[r2SCAN] La2Be2O5 (C2/c), at 600 K: phononic part of the thermal conductivity = 1.9 W m-1 K-1, k_L (no isotope scattering) = 1.9 W m-1 K-1, κ_ph with boundary scattering for 100 nm grains = 1.8 W m-1 K-1, lattice heat diffusivity = 0.57 mm²/s, C_V/V = 3.28 MJ/(m³ K), mode-heat-capacity-weighted average anharmonic linewidth as a percentage of frequency = 7.5
[r2SCAN+rVV10] BaAl₂Te₂Se₂ (Cccm), at 600 K: κ_L along a = 1.2 W m-1 K-1, b-direction phonon thermal conductivity k_ph = 0.57 W m-1 K-1, lattice thermal conductivity along [001] = 0.55 W m-1 K-1
[r2SCAN] Ba₂La₄CuPtO₁₀ (Cmmm), at 300 K: κ_L along a = 2.4 W m-1 K-1, b-direction phonon thermal conductivity k_ph = 2.4 W m-1 K-1, lattice thermal conductivity along [001] = 2.9 W m-1 K-1
[r2SCAN] MAX-phase V₂GaC, at 600 K (remark: metallic, and in good metals electrons carry most of the heat; by r2SCAN, their part is 34 W/(m K) at 300 K; the lattice part leaves out scattering by electrons, so may be too high): κ_L along a = 12 W m-1 K-1, b-direction phonon thermal conductivity k_ph = 12 W m-1 K-1, lattice thermal conductivity along [001] = 6.5 W m-1 K-1
[r2SCAN+rVV10] rubidium manganese arsenide (RbMnAs) (P4/nmm), at 300 K: κ_L along a = 5.6 W m-1 K-1, b-direction phonon thermal conductivity k_ph = 5.6 W m-1 K-1, lattice thermal conductivity along [001] = 1.6 W m-1 K-1
[r2SCAN] KBaB5O9 (P21/c), at 600 K: phononic part of the thermal conductivity = 1.2 W m-1 K-1, k_L (no isotope scattering) = 1.2 W m-1 K-1, κ_ph with boundary scattering for 100 nm grains = 1.1 W m-1 K-1, lattice heat diffusivity = 0.45 mm²/s, C_V/V = 2.66 MJ/(m³ K), mode-heat-capacity-weighted average anharmonic linewidth as a percentage of frequency = 5.9
[r2SCAN] Fe₅SiB₂ (I4/mcm), at 600 K (remark: metallic, and in good metals electrons carry most of the heat; by PBEsol, their part is 11 W/(m K) at 300 K; the lattice part leaves out scattering by electrons, so may be too high): κ_L along a = 7.2 W m-1 K-1, b-direction phonon thermal conductivity k_ph = 7.2 W m-1 K-1, lattice thermal conductivity along [001] = 7.3 W m-1 K-1
[r2SCAN] BaBiO₂I (Cmcm), at 300 K: κ_L along a = 2.8 W m-1 K-1, b-direction phonon thermal conductivity k_ph = 0.92 W m-1 K-1, lattice thermal conductivity along [001] = 4.6 W m-1 K-1
[r2SCAN+rVV10] 3R-InSe, at 600 K: phononic part of the thermal conductivity = 3.5 W m-1 K-1, k_L (no isotope scattering) = 3.6 W m-1 K-1, κ_ph with boundary scattering for 100 nm grains = 2.4 W m-1 K-1, lattice heat diffusivity = 2.6 mm²/s, C_V/V = 1.39 MJ/(m³ K), mode-heat-capacity-weighted average anharmonic linewidth as a percentage of frequency = 2.3
[r2SCAN] lithium tantalum niobium oxide (Li₂TaNbO₆) (R3), at 600 K: κ_L along a = 2.4 W m-1 K-1, b-direction phonon thermal conductivity k_ph = 2.4 W m-1 K-1, lattice thermal conductivity along [001] = 3.1 W m-1 K-1
[r2SCAN+rVV10] CH₄LiN₃ (P2₁/c), at 300 K: phononic part of the thermal conductivity = 3.6 W m-1 K-1, k_L (no isotope scattering) = 3.6 W m-1 K-1, κ_ph with boundary scattering for 100 nm grains = 3.0 W m-1 K-1, C_V/V = 2.19 MJ/(m³ K)
[r2SCAN+rVV10] barium iron selenide (BaFe₂Se₃) (Pmc2₁), at 300 K: κ_L along a = 0.98 W m-1 K-1, b-direction phonon thermal conductivity k_ph = 0.41 W m-1 K-1, lattice thermal conductivity along [001] = 0.35 W m-1 K-1
[r2SCAN+rVV10] CaMg₂SbAs (P3m1), at 600 K: phononic part of the thermal conductivity = 2.2 W m-1 K-1, k_L (no isotope scattering) = 2.2 W m-1 K-1, κ_ph with boundary scattering for 100 nm grains = 1.7 W m-1 K-1, lattice heat diffusivity = 1.4 mm²/s, C_V/V = 1.59 MJ/(m³ K), mode-heat-capacity-weighted average anharmonic linewidth as a percentage of frequency = 3.1
[r2SCAN] olivine-type Mg₂GeS₄, at 300 K: κ_L along a = 2.9 W m-1 K-1, b-direction phonon thermal conductivity k_ph = 4.1 W m-1 K-1, lattice thermal conductivity along [001] = 5.5 W m-1 K-1
[r2SCAN+rVV10] calcium indium phosphide (CaIn₂P₂) (R-3m), at 600 K: κ_L along a = 3.4 W m-1 K-1, b-direction phonon thermal conductivity k_ph = 3.4 W m-1 K-1, lattice thermal conductivity along [001] = 3.6 W m-1 K-1
[r2SCAN] tantalum platinum sulfide (Ta₂Pt₃S₈) (Pbam), at 600 K: κ_L along a = 2.2 W m-1 K-1, b-direction phonon thermal conductivity k_ph = 1.6 W m-1 K-1, lattice thermal conductivity along [001] = 17 W m-1 K-1